Simulation summary

We ran r2SCAN on orthorhombic Ca2IrPtAl4 (Amm2) and found that its calculated energy gap including spin-orbit interaction is 0.00 eV.
We ran r2SCAN on tetragonal Mg2Si (P4/nmm) and found that its absorption cross section per unit volume of a small sphere in water from 400 to 700 nm is 6.9 μm²/μm³ and its absorption cross section per unit volume of a small sphere in water from 700 to 1350 nm is 3.3 μm²/μm³.